First-principles data

DFT (r2SCAN) run on Hf2CuAg (space group No. 99) finished: hull distance = 30 meV per atom, atomization energy per atom = 4.99 eV atom⁻¹, total DOS at the Fermi energy = 0.53 per eV per atom, unrenormalized Sommerfeld coefficient γ0 = 5.00 mJ/(mol K²), density = 12.18 g/cm³, ΔHf (incl. SOC) = -0.116 eV atom⁻¹
PBEsol+DMFT run on VWIn (space group P3m1), on the lattice of VWAl finished: Sommerfeld coefficient γ = 2.016 mJ/(mol K²)
DFT (r2SCAN) run on CuGaSeS (space group I212121) finished: molar heat capacity at constant volume at 50 K = 28.8 J/(mol K), molar heat capacity at constant volume at 100 K = 58.4 J/(mol K), molar heat capacity at constant volume at 200 K = 84.4 J/(mol K), molar heat capacity at constant volume at 298 K = 92.0 J/(mol K), molar heat capacity at constant volume at 600 K = 97.6 J/(mol K), molar heat capacity at constant volume at 1000 K = 99.2 J/(mol K)
PBEsol+DMFT run on Al5MoRh4 (space group P4/mmm) finished: Sommerfeld coefficient γ = 15.89 mJ/(mol K²)
PBEsol+DMFT run on CoGaGe (110) surface (space group No. 216), 5.9 Å film finished: Sommerfeld coefficient γ = 6.174 mJ/(mol K²)
r²SCAN+rVV10 run on MnSnSe4 (space group No. 10) finished: hull distance = 44 meV per atom, atomization energy per atom = 3.48 eV atom⁻¹, total DOS at the Fermi energy = 0.11 per eV per atom, unrenormalized Sommerfeld coefficient γ0 = 1.56 mJ/(mol K²), density = 5.62 g/cm³, ΔHf (incl. SOC) = -0.518 eV atom⁻¹
r²SCAN+rVV10 run on Ca2AgBi (space group No. 123) finished: hull distance = 128 meV per atom, atomization energy per atom = 3.18 eV atom⁻¹, total DOS at the Fermi energy = 0.27 per eV per atom, unrenormalized Sommerfeld coefficient γ0 = 2.56 mJ/(mol K²), density = 6.06 g/cm³, ΔHf (incl. SOC) = -0.634 eV atom⁻¹
DFT (r2SCAN) run on Y2Pd6P3 (space group No. 189) finished: hull distance = 27 meV per atom, atomization energy per atom = 4.88 eV atom⁻¹, total DOS at the Fermi energy = 0.40 per eV per atom, unrenormalized Sommerfeld coefficient γ0 = 10.4 mJ/(mol K²), density = 8.05 g/cm³
DFT (r2SCAN) run on D023 TiAl3 finished: hull distance = 0.0 meV per atom, atomization energy per atom = 4.31 eV atom⁻¹, total DOS at the Fermi energy = 0.32 per eV per atom, unrenormalized Sommerfeld coefficient γ0 = 3.00 mJ/(mol K²), density = 3.44 g/cm³ [measured: TiAl3 (D0_22, I4/mmm): density 3.369 g/cm³]
DFT (r2SCAN) run on MgMnAu6 (space group No. 12) finished: hull distance = 12 meV per atom, atomization energy per atom = 3.50 eV atom⁻¹, total DOS at the Fermi energy = 0.30 per eV per atom, unrenormalized Sommerfeld coefficient γ0 = 5.68 mJ/(mol K²), density = 15.28 g/cm³, ΔHf (incl. SOC) = -0.321 eV atom⁻¹
DFT (r2SCAN) run on Sc2HfIr3 (space group No. 123) finished: hull distance = 17 meV per atom, atomization energy per atom = 7.05 eV atom⁻¹, total DOS at the Fermi energy = 0.31 per eV per atom, unrenormalized Sommerfeld coefficient γ0 = 4.38 mJ/(mol K²), density = 13.82 g/cm³, ΔHf (incl. SOC) = -1.069 eV atom⁻¹
DFT (r2SCAN) run on SrMgGa2Al2 (space group No. 164) finished: hull distance = 81 meV per atom, atomization energy per atom = 3.01 eV atom⁻¹, total DOS at the Fermi energy = 0.45 per eV per atom, unrenormalized Sommerfeld coefficient γ0 = 6.30 mJ/(mol K²), density = 3.91 g/cm³
DFT (r2SCAN) run on V3CrAl (space group No. 12) finished: hull distance = 130 meV per atom, atomization energy per atom = 4.31 eV atom⁻¹, total DOS at the Fermi energy = 1.00 per eV per atom, unrenormalized Sommerfeld coefficient γ0 = 11.85 mJ/(mol K²), density = 5.61 g/cm³
r²SCAN+rVV10 run on Ag2ZnSnTe2S2 (space group No. 42) finished: hull distance = 114 meV per atom, atomization energy per atom = 3.13 eV atom⁻¹, total DOS at the Fermi energy = 0.05 per eV per atom, unrenormalized Sommerfeld coefficient γ0 = 0.96 mJ/(mol K²), density = 5.57 g/cm³, ΔHf (incl. SOC) = -0.299 eV atom⁻¹
DFT (r2SCAN) run on SrPtRuO6 (space group No. 149) finished: hull distance = 34 meV per atom, atomization energy per atom = 4.82 eV atom⁻¹, total DOS at the Fermi energy = 0.46 per eV per atom, unrenormalized Sommerfeld coefficient γ0 = 9.72 mJ/(mol K²), density = 6.36 g/cm³, ΔHf (incl. SOC) = -1.415 eV atom⁻¹
DFT (r2SCAN) run on AuZn4 (space group I4/m) finished: hull distance = 41 meV per atom, atomization energy per atom = 1.96 eV atom⁻¹, total DOS at the Fermi energy = 0.23 per eV per atom, unrenormalized Sommerfeld coefficient γ0 = 2.70 mJ/(mol K²), density = 10.4 g/cm³, ΔHf (incl. SOC) = -0.113 eV atom⁻¹
r²SCAN+rVV10 run on Rb2TiP2 (space group Ibam) finished: phonon entropy at 50 K = 34.0 J/(mol K), phonon entropy at 100 K = 80.5 J/(mol K), phonon entropy at 200 K = 146.0 J/(mol K), phonon entropy at 298 K = 190.5 J/(mol K), phonon entropy at 600 K = 274.5 J/(mol K), phonon entropy at 1000 K = 337.0 J/(mol K)
PBEsol+DMFT run on E-phase TiNiSi finished: Sommerfeld coefficient γ = 0.915 mJ/(mol K²)
DFT (r2SCAN) run on ScZr2N3 (space group Immm) finished: hull distance = 2 meV per atom, atomization energy per atom = 7.01 eV atom⁻¹, total DOS at the Fermi energy = 0.26 per eV per atom, unrenormalized Sommerfeld coefficient γ0 = 3.60 mJ/(mol K²), density = 6.31 g/cm³
r²SCAN+rVV10 run on BaLaAgTe2S (space group No. 63) finished: molar heat capacity at constant volume at 50 K = 76.2 J/(mol K), molar heat capacity at constant volume at 100 K = 119.4 J/(mol K), molar heat capacity at constant volume at 200 K = 140.4 J/(mol K), molar heat capacity at constant volume at 298 K = 145.2 J/(mol K), molar heat capacity at constant volume at 600 K = 148.8 J/(mol K), molar heat capacity at constant volume at 1000 K = 149.4 J/(mol K)
DFT (r2SCAN) run on Ca2La6CoRu (space group No. 225) finished: hull distance = 66 meV per atom, atomization energy per atom = 3.95 eV atom⁻¹, total DOS at the Fermi energy = 1.05 per eV per atom, unrenormalized Sommerfeld coefficient γ0 = 24.7 mJ/(mol K²), density = 5.05 g/cm³
DFT (r2SCAN) run on Sm2SiO4Te (space group Pbcm) finished: phonon entropy at 50 K = 19.2 J/(mol K), phonon entropy at 100 K = 59.2 J/(mol K), phonon entropy at 200 K = 131.2 J/(mol K), phonon entropy at 298 K = 187.2 J/(mol K), phonon entropy at 600 K = 306.4 J/(mol K), phonon entropy at 1000 K = 402.4 J/(mol K)
DFT (r2SCAN) run on LaCu2Sn (space group No. 59) finished: hull distance = 91 meV per atom, atomization energy per atom = 4.16 eV atom⁻¹, total DOS at the Fermi energy = 0.43 per eV per atom, unrenormalized Sommerfeld coefficient γ0 = 4.08 mJ/(mol K²), density = 7.60 g/cm³, ΔHf (incl. SOC) = -0.410 eV atom⁻¹
DFT (r2SCAN) run on Nb2Fe5SiB2 (space group P4/mbm) finished: hull distance = 133 meV per atom, atomization energy per atom = 5.63 eV atom⁻¹, total DOS at the Fermi energy = 0.30 per eV per atom, unrenormalized Sommerfeld coefficient γ0 = 7.2 mJ/(mol K²), density = 8.13 g/cm³